First-principles data

formula & theory & result \\
\hline
1 µm of Ga4AsP3, doped to 1e15 cm⁻³ & VASP (mBJ) & reverse bias at breakdown 51.6 V; electron impact ionization threshold 3.42 eV; electron drift speed at breakdown 0.615 10⁷ cm/s; field at which the hole ionization coefficient β equals 10⁴ cm⁻¹ 0.495 MV/cm \\
AlAs layer with thickness d = 1.1 µm and doping N = 5·10¹⁶ cm⁻³ & VASP (mBJ) & reverse bias at breakdown 34.5 V; electron drift speed at breakdown 0.700 10⁷ cm/s; field at which the hole ionization coefficient β equals 10⁴ cm⁻¹ 0.589 MV/cm \\
10-micrometer layer of the 2H polytype of AlN with 5 × 10¹⁶ dopant atoms/cm³ & Quantum ESPRESSO (PBE) & reverse bias at breakdown 1870 V; log₁₀ tunnelling current density at breakdown -3.37 A/cm²; E(αn = 10⁴ cm⁻¹) 5.47 MV/cm; hole ionisation threshold energy 5.52 eV \\